Calculated properties

Task: estimate the r²SCAN+rVV10 result for Rh2Te2IBr (space group Cm).
Answer: volume 26.6 Å³/atom

Task: estimate the TM result for gamma-magnesium dihydride (space group No. 60) (-0.8% strain applied along the [010] axis).
Answer: mean electron mass 0.54 m_e

Q: What does r²SCAN+rVV10 with HSE06 band edges give for the cubic scandium trialuminide (100)/tetragonal zinc diphosphide (001) interface (remark: this method failed a lab check: a barrier's change between two metals on one substrate)?
A: The electron barrier is 0.71 eV and the hole barrier is 1.41 eV.

Task: estimate the r²SCAN result for the Sr₂Cu(PO₄)₂(201̄) surface (space group No. 12) (Sr-terminated, with O beneath).
Answer: outer atoms move out from slab middle (Sr) -0.38 Å

Q: What does GGA-PBEsol give for MgCdTe2 (space group Amm2)?
A: The calculated band gap is 1.38 eV.

Q: What does r²SCAN give for Ca₂Pd₅Zn₂In (space group No. 127)?
A: The mean Bader basin volume (Ca) is 13.0 Å³, the mean Bader basin volume (Pd) is 21.3 Å³, the mean Bader basin volume (Zn) is 13.1 Å³ and the mean Bader basin volume (In) is 18.8 Å³.

Task: estimate the r²SCAN and r²SCAN+rVV10 result for ZnC₈O₄F₄·4H₂O (space group No. 2).
Answer: highest polar longitudinal frequency 3758 cm-1

Task: estimate the r²SCAN+rVV10 result for P-3m1 Sc2C(0001) on R-3m MgB9N(0001).
Answer: shortest distance across 2.55 Å and interface dipole 0.20 eV

Q: What does r²SCAN+rVV10 give for C₄HN₅ (space group No. 14)?
A: The elastic constant (C11) is 24.9 GPa, the elastic constant (C12) is 12.9 GPa, the elastic constant (C13) is 9.8 GPa, the elastic constant (C22) is 16.5 GPa, the elastic constant (C23) is 7.6 GPa and the elastic constant (C33) is 69.5 GPa.

Q: What does r²SCAN+rVV10 give for Ba₂InTiS₅ (space group No. 36)?
A: The quadrupole coupling size (Ti) is 36.7 MHz and the highest NQR line (Ti) is 7.86 MHz.

Task: estimate the r²SCAN result for BaAgZn₂ (space group No. 59).
Answer: reflectance (450 nm) 49 %, reflectance (550 nm) 62 %, reflectance (633 nm) 66 % and reflectance (650 nm) 67 %

Task: estimate the r²SCAN+rVV10 with HSE06 band edges result for Pr on Ag's site in AgAuCl4 (space group C2/c).
Answer: zero phonon line (electron capture at charge +2) 0.94 eV, relaxation energy (electron capture at charge +2) 0.09 eV, emission peak if radiative (electron capture at charge +2) 0.85 eV and emission width at 300 K (electron capture at charge +2) 0.16 eV

Q: What does HSE06 + spin-orbit coupling give for CaPt3O6 (space group Cmmm)?
A: The undoped Seebeck coefficient with scattering by density of states (600 K) is 599 μV/K and the undoped Seebeck coefficient with scattering by density of states (900 K) is 532 μV/K.

Task: estimate the r²SCAN result for Sr₂Pb₂DyCu₃O₈ (space group No. 123).
Answer: volume 14.2 Å³/atom

Q: What does HSE06+BSE give for PNO (space group No. 24) (+1.6% strain applied along the [100] axis)?
A: The binding energy of the lowest direct exciton is 0.982 eV, the energy of the lowest bright exciton is 6.229 eV and the refractive index at 589 nm with excitons is 1.850.

Q: What does HSE give for Ce₄Si₃S₁₂ (space group No. 161)?
A: The calculated least direct gap is 3.00 eV.
Measurements on it find a band gap of 2.38 eV (trigonal).

Task: estimate the r²SCAN result for rock salt strontium monotelluride (space group No. 225).
Answer: highest zone-centre vibration of the computed cell 125.0 cm⁻¹

Q: What does r²SCAN give for the SrSn(PO₄)₂(201̄) surface (space group No. 15) (terminated by a half-occupied layer of Sr, with O beneath, from the bulk band edges)?
A: The surface ionization energy is 7.85 eV.

Q: What does r²SCAN+rVV10 give for scandium sesquitelluride (space group No. 163) (300 K)?
A: The cubic forces at classical thermal displacements percent of harmonic is 19 and the four phonon percent of heat carrying phonons scattering is 4.

Q: What does r²SCAN+rVV10 with HSE06 band edges give for Ho on Sr's site in SrZn2Sb2 (space group P-3m1) (remark: 4f levels left out)?
A: The transition level above valence band (+1/0) is 0.37 eV and the transition level below conduction band (+1/0) is 0.01 eV.

Task: estimate the r²SCAN with HSE06 band edges result for O vacancy in KAu(IO3)4 (space group C2) (site 4c at 0.03 0.43 0.2, in equilibrium with the phases into which the crystal would decompose) (remark: further charges may be stable).
Answer: formation energy with Fermi level at valence band top (charge +2) -2.08 eV, formation energy with Fermi level at valence band top (charge +1) -0.40 eV and formation energy with Fermi level at valence band top (charge 0) 1.33 eV

Q: What does r²SCAN+rVV10 give for Rh₃Te₈ (space group No. 148)?
A: The electrons per atom (filled shells, Rh 4d) is 8.3, the band centre from the Fermi level (filled shells, Rh 4d) is -3.20 eV, the electrons per atom (filled shells, Te 5s) is 1.9, the band centre from the Fermi level (filled shells, Te 5s) is -12.02 eV, the electrons per atom (filled shells, Te 5p) is 4.0 and the band centre from the Fermi level (filled shells, Te 5p) is -3.86 eV.

Q: What does G0W0 from HSE06 give for HgGa₂Se₃ (space group No. 11)?
A: The least direct gap by G0W0 from HSE06 is 2.74 eV and the excess of the least direct gap over the band gap by G0W0 from HSE06 is 0.00 eV.

Q: What does r²SCAN give for AgPd₂(PO₄)₂ (space group No. 70) (600 K)?
A: The cubic forces at classical thermal displacements percent of harmonic is 20, the four phonon percent of heat carrying phonons scattering is 22 and the tunnelling percent of conductivity is 21.